PBEsol+DMFT gives MnWC2 in P63/mmc an electronic specific-heat coefficient γ of 8.012 mJ/(mol K²).
PBEsol+DMFT predicts that Fe4Co3NiB4 in Amm2 has an electronic specific-heat coefficient γ of 133.6 mJ/(mol K²).